DFT results

crystal; symmetry; theory; rms displacement of O along the a axis at 298 K [Å]; RMS atomic displacement (O, b axis, 298 K) [Å]; √⟨u_c²⟩ of O at 298 K [Å]
CaNi2FeP3O12; Imma; r2SCAN+U; 0.086; 0.079; 0.080